PbCuEr [P63mc, hexagonal] | r2SCAN + spin-orbit coupling (remark: The undoped crystal's own electrons and holes change the coefficient by 10 μV/K or more up to 10²⁰ per cm³ at 300 K, up to 10²¹ at 600 K and up to 10²¹ at 900 K, and the second set's often at heavier doping and lower temperature too. Those values, of which some even have their sign reversed, hang on the overlap, and on giving electrons and holes the same relaxation time. r2SCAN can close a real gap. In the DFT code and without spin-orbit coupling, HSE06 gives these bands no gap) | undoped Seebeck coefficient (a, 300 K) -14 μV/K | undoped Seebeck coefficient (a, 600 K) -26 μV/K | undoped Seebeck coefficient (a, 900 K) -34 μV/K | undoped Seebeck coefficient (c, 300 K) -16 μV/K | undoped Seebeck coefficient (c, 600 K) -28 μV/K | undoped Seebeck coefficient (c, 900 K) -33 μV/K
Ba2TeSe2 [I4/mmm] | r2SCAN + spin-orbit coupling | undoped Seebeck coefficient (900 K) -241 μV/K
ordered CuBSe1.5S0.5 [C2, monoclinic] | r2SCAN + spin-orbit coupling | undoped Seebeck coefficient (best conducting, 900 K) 48 μV/K | undoped Seebeck coefficient (second, 900 K) -380 μV/K | undoped Seebeck coefficient (third, 900 K) -681 μV/K
HfGeSe [P4/nmm, tetragonal] | HSE06 + spin-orbit coupling | undoped Seebeck coefficient (a, 300 K) 18 μV/K | undoped Seebeck coefficient (a, 600 K) 24 μV/K | undoped Seebeck coefficient (a, 900 K) 27 μV/K | undoped Seebeck coefficient (c, 900 K) -46 μV/K
AgCuO2 [C2/m] | HSE06 + spin-orbit coupling | undoped Seebeck coefficient (600 K) -84 μV/K | undoped Seebeck coefficient (900 K) -85 μV/K
AgK2As [Cmcm, orthorhombic] | r2SCAN + spin-orbit coupling | undoped Seebeck coefficient (a, 900 K) -750 μV/K | undoped Seebeck coefficient (b, 900 K) -480 μV/K | undoped Seebeck coefficient (c, 900 K) -773 μV/K
TaBaS3 [P63/mmc, hexagonal] | r2SCAN + spin-orbit coupling (remark: The undoped crystal's own electrons and holes change the coefficient by 10 μV/K or more up to 10²¹ per cm³ at 300 K, up to 10²¹ at 600 K and up to 10²¹ at 900 K, and the second set's often at heavier doping and lower temperature too. Those values, of which some even have their sign reversed, hang on the overlap, and on giving electrons and holes the same relaxation time. r2SCAN can close a real gap) | undoped Seebeck coefficient (a, 300 K) -36 μV/K | undoped Seebeck coefficient (a, 600 K) -65 μV/K | undoped Seebeck coefficient (a, 900 K) -85 μV/K | undoped Seebeck coefficient (c, 300 K) 8 μV/K | undoped Seebeck coefficient (c, 600 K) 20 μV/K | undoped Seebeck coefficient (c, 900 K) 26 μV/K
Al2BaSi2 [Pnma, orthorhombic] | HSE06 + spin-orbit coupling | undoped Seebeck coefficient (a, 300 K) -11 μV/K | undoped Seebeck coefficient (a, 600 K) 9 μV/K | undoped Seebeck coefficient (a, 900 K) 40 μV/K | undoped Seebeck coefficient (b, 300 K) 11 μV/K | undoped Seebeck coefficient (b, 600 K) -20 μV/K | undoped Seebeck coefficient (b, 900 K) -45 μV/K
Ir2TaScSb2 [Pmn21, orthorhombic] | r2SCAN + spin-orbit coupling (remark: The undoped crystal's own electrons and holes change the coefficient by 10 μV/K or more up to 10¹⁹ per cm³ at 900 K, and the second set's often at heavier doping and lower temperature too. Those values hang on the gap, and on giving electrons and holes the same relaxation time. HSE06 gives these bands a gap of 1.12 eV) | undoped Seebeck coefficient (a, 600 K) 287 μV/K | undoped Seebeck coefficient (a, 900 K) 186 μV/K | undoped Seebeck coefficient (b, 600 K) -697 μV/K | undoped Seebeck coefficient (b, 900 K) -484 μV/K | undoped Seebeck coefficient (c, 600 K) -235 μV/K | undoped Seebeck coefficient (c, 900 K) -201 μV/K
SrGa2Te4 [Cccm] | r2SCAN + spin-orbit coupling (remark: The undoped crystal's own electrons and holes change the coefficient by 10 μV/K or more up to 10¹⁸ per cm³ at 600 K and up to 10¹⁹ at 900 K, and the second set's often at heavier doping and lower temperature too. Those values, of which some even have their sign reversed, hang on the gap, and on giving electrons and holes the same relaxation time. r2SCAN usually makes a gap too narrow. HSE06 gives these bands a gap of 0.85 eV) | undoped Seebeck coefficient (c, 300 K) -707 μV/K | undoped Seebeck coefficient (c, 600 K) -352 μV/K | undoped Seebeck coefficient (c, 900 K) -243 μV/K
CaYBiSe4 [P2/m] | r2SCAN + spin-orbit coupling | undoped Seebeck coefficient (600 K) -228 μV/K | undoped Seebeck coefficient (900 K) -207 μV/K
MoSeS [P-6m2, hexagonal] | HSE06 + spin-orbit coupling | undoped Seebeck coefficient (a, 600 K) -265 μV/K | undoped Seebeck coefficient (a, 900 K) -185 μV/K | undoped Seebeck coefficient (c, 600 K) 1014 μV/K | undoped Seebeck coefficient (c, 900 K) 704 μV/K
HoB2C2 [P4/mbm, tetragonal] | r2SCAN + spin-orbit coupling (remark: The undoped crystal's own electrons and holes change the coefficient by 10 μV/K or more up to 10²¹ per cm³ at 300 K, up to 10²¹ at 600 K and up to 10²¹ at 900 K, and the second set's often at heavier doping and lower temperature too. Those values, of which some even have their sign reversed, hang on the overlap, and on giving electrons and holes the same relaxation time. r2SCAN can close a real gap. In the DFT code and without spin-orbit coupling, HSE06 gives these bands no gap) | undoped Seebeck coefficient (a, 300 K) -2 μV/K | undoped Seebeck coefficient (a, 600 K) -3 μV/K | undoped Seebeck coefficient (a, 900 K) -5 μV/K | undoped Seebeck coefficient (c, 300 K) -12 μV/K | undoped Seebeck coefficient (c, 600 K) -23 μV/K | undoped Seebeck coefficient (c, 900 K) -29 μV/K
Hg2SnSe4 [I-4] | r2SCAN + spin-orbit coupling (remark: The undoped crystal's own electrons and holes change the coefficient by 10 μV/K or more up to 10¹⁸ per cm³ at 600 K and up to 10¹⁹ at 900 K, and the second set's often at heavier doping and lower temperature too. Those values, of which some even have their sign reversed, hang on the gap, and on giving electrons and holes the same relaxation time. r2SCAN usually makes a gap too narrow. HSE06 gives these bands a gap of 0.91 eV) | undoped Seebeck coefficient (300 K) -628 μV/K | undoped Seebeck coefficient (600 K) -329 μV/K | undoped Seebeck coefficient (900 K) -218 μV/K
MgBa3Ge2 [Ibam, orthorhombic] | HSE06 + spin-orbit coupling | undoped Seebeck coefficient (c, 300 K) -252 μV/K | undoped Seebeck coefficient (c, 600 K) -136 μV/K | undoped Seebeck coefficient (c, 900 K) -83 μV/K
AlCd2AgO4 [I-42m, tetragonal] | r2SCAN + spin-orbit coupling (remark: The undoped crystal's own electrons and holes change the coefficient by 10 μV/K or more up to 10¹⁸ per cm³ at 300 K, up to 10²⁰ at 600 K and up to 10²⁰ at 900 K, and the second set's often at heavier doping and lower temperature too. Those values, of which some even have their sign reversed, hang on the gap, and on giving electrons and holes the same relaxation time. r2SCAN usually makes a gap too narrow. HSE06 gives these bands a gap of 1.34 eV) | undoped Seebeck coefficient (300 K) -307 μV/K | undoped Seebeck coefficient (600 K) -157 μV/K | undoped Seebeck coefficient (900 K) -123 μV/K
RuLa3I3 [P21/m, monoclinic] | r2SCAN + spin-orbit coupling (remark: The undoped crystal's own electrons and holes change the coefficient by 10 μV/K or more up to 10²⁰ per cm³ at 300 K, up to 10²⁰ at 600 K and up to 10²¹ at 900 K, and the second set's often at heavier doping and lower temperature too. Those values hang on the overlap, and on giving electrons and holes the same relaxation time. r2SCAN can close a real gap. HSE06 gives these bands a gap of 0.14 eV) | undoped Seebeck coefficient (third, 300 K) 40 μV/K | undoped Seebeck coefficient (third, 600 K) 78 μV/K | undoped Seebeck coefficient (third, 900 K) 78 μV/K
Rh3YSi2 [P6/mmm, hexagonal] | r2SCAN + spin-orbit coupling (remark: The undoped crystal's own electrons and holes change the coefficient by 10 μV/K or more up to 10²¹ per cm³ at 300 K, up to 10²¹ at 600 K and up to 10²¹ at 900 K, and the second set's often at heavier doping and lower temperature too. Those values, of which some even have their sign reversed, hang on the overlap, and on giving electrons and holes the same relaxation time. HSE06 gives these bands no gap) | undoped Seebeck coefficient (300 K) -3 μV/K | undoped Seebeck coefficient (600 K) -6 μV/K | undoped Seebeck coefficient (900 K) -7 μV/K
PdRb2I2Br4 [I4/mmm, tetragonal] | r2SCAN + spin-orbit coupling (remark: The undoped crystal's own electrons and holes change the coefficient by 10 μV/K or more up to 10¹⁸ per cm³ at 300 K, up to 10¹⁹ at 600 K and up to 10²⁰ at 900 K, and the second set's often at heavier doping and lower temperature too. Those values, of which some even have their sign reversed, hang on the gap, and on giving electrons and holes the same relaxation time. r2SCAN usually makes a gap too narrow. HSE06 gives these bands a gap of 0.85 eV) | undoped Seebeck coefficient (a, 600 K) 95 μV/K | undoped Seebeck coefficient (a, 900 K) 112 μV/K | undoped Seebeck coefficient (c, 300 K) -554 μV/K | undoped Seebeck coefficient (c, 600 K) -354 μV/K | undoped Seebeck coefficient (c, 900 K) -290 μV/K
AuScSi [P-6m2, hexagonal] | r2SCAN + spin-orbit coupling (remark: The undoped crystal's own electrons and holes change the coefficient by 10 μV/K or more up to 10²⁰ per cm³ at 300 K, up to 10²⁰ at 600 K and up to 10²⁰ at 900 K, and the second set's often at heavier doping and lower temperature too. Those values, of which some even have their sign reversed, hang on the overlap, and on giving electrons and holes the same relaxation time. r2SCAN can close a real gap. HSE06 gives these bands no gap) | undoped Seebeck coefficient (300 K) -3 μV/K | undoped Seebeck coefficient (600 K) 0 μV/K | undoped Seebeck coefficient (900 K) 10 μV/K
CoNbSi [Pnma, orthorhombic] | r2SCAN + spin-orbit coupling (remark: The undoped crystal's own electrons and holes change the coefficient by 10 μV/K or more up to 10²¹ per cm³ at 300 K, up to 10²¹ at 600 K and up to 10²¹ at 900 K, and the second set's often at heavier doping and lower temperature too. Those values, of which some even have their sign reversed, hang on the overlap, and on giving electrons and holes the same relaxation time) | undoped Seebeck coefficient (c, 300 K) 10 μV/K | undoped Seebeck coefficient (c, 600 K) 5 μV/K | undoped Seebeck coefficient (c, 900 K) 3 μV/K
Ca2LaAgSe4 [P2/m] | r2SCAN + spin-orbit coupling (remark: The undoped crystal's own electrons and holes change the coefficient by 10 μV/K or more up to 10¹⁸ per cm³ at 900 K, and the second set's often at heavier doping and lower temperature too. Those values hang on the gap, and on giving electrons and holes the same relaxation time. r2SCAN usually makes a gap too narrow. HSE06 gives these bands a gap of 1.75 eV) | undoped Seebeck coefficient (best conducting, 900 K) -377 μV/K | undoped Seebeck coefficient (second, 900 K) -441 μV/K | undoped Seebeck coefficient (third, 900 K) 520 μV/K
ZnK4As2 [R-3m, rhombohedral] | r2SCAN + spin-orbit coupling (remark: The undoped crystal's own electrons and holes change the coefficient by 10 μV/K or more up to 10¹⁸ per cm³ at 900 K, and the second set's often at heavier doping and lower temperature too. Those values hang on the gap, and on giving electrons and holes the same relaxation time. r2SCAN usually makes a gap too narrow. HSE06 gives these bands a gap of 1.41 eV) | undoped Seebeck coefficient (900 K) -584 μV/K
BiInPd2Hf2 [I-42d, tetragonal] | r2SCAN + spin-orbit coupling (remark: The undoped crystal's own electrons and holes change the coefficient by 10 μV/K or more up to 10¹⁹ per cm³ at 600 K and up to 10²⁰ at 900 K, and the second set's often at heavier doping and lower temperature too. Those values, of which some even have their sign reversed, hang on the gap, and on giving electrons and holes the same relaxation time. HSE06 gives these bands a gap of 0.46 eV) | undoped Seebeck coefficient (a, 300 K) -147 μV/K | undoped Seebeck coefficient (a, 600 K) -54 μV/K | undoped Seebeck coefficient (a, 900 K) -42 μV/K | undoped Seebeck coefficient (c, 300 K) -36 μV/K | undoped Seebeck coefficient (c, 600 K) -44 μV/K | undoped Seebeck coefficient (c, 900 K) -30 μV/K